Simulation summary

With r2SCAN+D3(BJ), we obtain for CuAlTe2 [I-42d] a unit-cell volume (Z = 4) of 430.7 Å³. Calculations on Mg27Cd8SnTe36 [P-4m2] with HSEsol yield a unit-cell volume (72 atoms) of 2413 Å³. Calculations on CoMn<sub>2</sub>S<sub>3</sub> [Cm, no. 8] with r2SCAN+rVV10 yield a unit-cell volume of 238.7 Å³ and a number of atoms in the cell of 12. With PBEsol, we obtain for PaAs<sub>2</sub> [P4/nmm, no. 129] a unit-cell volume (Z = 2) of 126.3 Å³ and a volume per atom of 21.05 Å³. Calculations on V<sub>2</sub>WMn<sub>2</sub> [R-3m, no. 166] with HSE06 (remark: doubtful: a missing or small moment may come from starting with too little spin, or none) yield a unit-cell volume (hexagonal axes, Z = 3) of 186.8 Å³. With vdW-DF2, we obtain for WMnO4 [P2/c] a unit-cell volume (Z = 2) of 146.2 Å³. With r²SCAN, we obtain for RbOsIrP<sub>2</sub> [I-4m2, no. 119] a unit-cell volume (10 atoms) of 215.2 Å³. With PBEsol, we obtain for V6MoFe [Pm-3] a unit-cell volume (Z = 1) of 103.6 Å³. With revTPSS, we obtain for InO [I4/mmm, no. 139] a unit-cell volume of 147.0 Å³ and a number of atoms in the cell of 8. With r²SCAN, we obtain for elpasolite Cs<sub>2</sub>KAlF<sub>6</sub> [Fm-3m, no. 225] a unit-cell volume (40 atoms) of 695.6 Å³. With PET-OMat-S (machine-learned potential), we obtain for ordered In<sub>0.75</sub>Ga<sub>0.25</sub>Sb [P-43m, no. 215] a unit-cell volume of 278.9 Å³ and a number of atoms in the cell of 8. Calculations on In<sub>5</sub>Sn<sub>6</sub> [C2/m, no. 12] with PET-OMAD-S (machine-learned potential) (remark: doubtful: it relaxed to a cell whose proportions differ from the given one's by over 8%) yield a unit-cell volume (22 atoms) of 595.6 Å³ and a volume per atom of 27.07 Å³. Calculations on HgIn<sub>2</sub>Se<sub>4</sub> [I-4, no. 82] with r2SCAN+D3 yield a unit-cell volume (14 atoms) of 401.2 Å³. Calculations on Ba2SnTe5 [Cm] with PET-MAD-S 1.6 (machine-learned potential) yield a unit-cell volume of 630.0 Å³ and a number of atoms in the cell of 16. Calculations on TaNbSe6 [P21/m] with PBE yield a unit-cell volume of 379.4 Å³ and a number of formula units Z of 2. With PBEsol, we obtain for MgAu<sub>2</sub>Sn [P4/mmm, no. 123] a unit-cell volume of 75.52 Å³, a number of atoms in the cell of 4 and a volume per atom of 18.88 Å³.